{"compound": "Zr5BSn3", "space_group": "P63/mcm", "method": "DFT (PBEsol)", "volume [Å³/atom]": 19.9}
{"compound": "Sb₂O₅", "space_group": "C2/c, no. 15", "system": "absolute temperature 300 K", "method": "r2SCAN meta-GGA", "median mean free path Λ of thermal energy carriers [nm]": 76, "median group velocity of heat-carrying phonons [km/s]": 3.3, "thermal-conductivity-weighted median phonon lifetime [ps]": 20}
{"compound": "BaFe₂(P₂O₇)₂", "space_group": "P1̄, no. 2", "method": "r²SCAN+U", "energy separation to the next valence band of the same spin [eV]": 0.00}
{"compound": "MnCl6F2", "space_group": "C2/m", "method": "r²SCAN+rVV10", "volume [Å³/atom]": 21.4}
{"compound": "Sr₂YPaN₄", "space_group": "P2/m, no. 10", "method": "r2SCAN meta-GGA", "energy above the convex hull [meV/atom]": 16, "E_coh [eV/atom]": 5.75, "mass per unit volume [g cm⁻³]": 6.89, "ΔEf with SOC [eV/atom]": -1.608}
{"compound": "TiGeO₄", "space_group": "I4̄m2, no. 119", "system": "n-type conduction", "method": "r²SCAN + SOC", "peak τ-scaled power factor σS²/τ at room temperature [×10¹⁰ W/(m K² s)]": 12, "peak τ-scaled power factor σS²/τ at 600 K [×10¹⁰ W/(m K² s)]": 23, "peak τ-scaled power factor σS²/τ at 900 K [×10¹⁰ W/(m K² s)]": 33}
{"compound": "Co₂CrGe", "space_group": "Fm3̄m, no. 225", "method": "HSE06 hybrid DFT", "calculated energy band gap [eV]": 0.00}
{"compound": "ZrCo₄Al", "space_group": "F4̄3m, no. 216", "system": "nonmagnetic calculation", "method": "r2SCAN meta-GGA", "calculated energy band gap [eV]": 0.00}